DFT results

Q: What does SCAN+rVV10 give for C2Cl4N3P (Cmcm) (+1% biaxial strain in the (001) plane)?
A: The orientationally averaged effective hole mass (harmonic average) is 2.306 m_0.

Q: What does GGA-PBEsol give for alpha-niobium dioxide (No. 88)?
A: The orientationally averaged effective hole mass (harmonic average) is 2.050 m_0.

Q: What does r²SCAN+D3(BJ) give for SSe2Y2 (No. 160)?
A: The orientationally averaged effective hole mass (harmonic average) is 1.008 m_0.

Q: What does r²SCAN give for Mg2PbSe4Zn (No. 6)?
A: The orientationally averaged effective hole mass (harmonic average) is 0.547 m_0.

Q: What does mTASK give for ordered Ga0.2Al0.8P (No. 119) (using the GaAl4As5 cell parameters)?
A: The orientationally averaged effective hole mass (harmonic average) is 0.362 m_0.

Task: estimate the GGA-PBEsol result for lanthanum fluoride (No. 194).
Answer: orientationally averaged effective hole mass (harmonic average) 1.235 m_0

Task: estimate the DFT-LDA result for Rb2Pt (Fm-3m).
Answer: orientationally averaged effective hole mass (harmonic average) 4.220 m_0, polycrystalline shear modulus in the Voigt-Reuss-Hill approximation 7.39 GPa, Hill Young's modulus EH 19.67 GPa, elastic stiffness constant C11 32.30 GPa and elastic stiffness constant C12 12.88 GPa

Q: What does optPBE-vdW give for BiSSbSe2 (No. 156)?
A: The orientationally averaged effective hole mass (harmonic average) is 0.362 m_0, the polycrystalline shear modulus in the Voigt-Reuss-Hill approximation is 13.78 GPa, the Hill Young's modulus EH is 35.56 GPa, the elastic stiffness constant C11 is 74.73 GPa and the elastic stiffness constant C12 is 23.03 GPa.

Q: What does GGA-PBEsol give for AgHfS4Sc (No. 74) (using the ScAgHfSe4 cell parameters)?
A: The orientationally averaged effective hole mass (harmonic average) is 0.411 m_0.

Task: estimate the r²SCAN result for YTiNO2 (I212121).
Answer: orientationally averaged effective hole mass (harmonic average) 0.910 m_0

Q: What does DFT-LDA give for GaAl4N5 (I-4)?
A: The orientationally averaged effective hole mass (harmonic average) is 0.630 m_0.

Task: estimate the GGA-PBEsol result for AsCl3FRb (No. 1) (remark: doubtful).
Answer: orientationally averaged effective hole mass (harmonic average) 2.914 m_0